Calculated properties

| Formula | Method | Remark | Harmonic heat capacity at 500 K [J/(g K)] | Harmonic heat capacity at 600 K [J/(g K)] |
|---|---|---|---|---|
| AgGeTeSe glass (atomic ratio Ag:Ge:Te:Se = 7:26:43:24) | r2SCAN+rVV10 | a learned potential made the glass | 0.246 | 0.247 |